Task: estimate the DFT-r2SCAN result for K2Ca9Ni6Ru18P24 (C222).
Answer: unit cell volume (Z = 2) 2001 Å³

Q: What does DFT-PBEsol give for Ga$_4$Ni$_3$ (C2/m)?
A: The unit cell volume (14 atoms) is 198.0 Å³.

Q: What does DFT-r2SCAN give for NiCo$_3$ (I4/mmm)?
A: The unit cell volume (Z = 2) is 85.52 Å³ and the volume per atom is 10.69 Å³.

Task: estimate the rev-vdW-DF2 result for BrCl$_3$O (P2$_1$).
Answer: unit cell volume (Z = 2) 258.4 Å³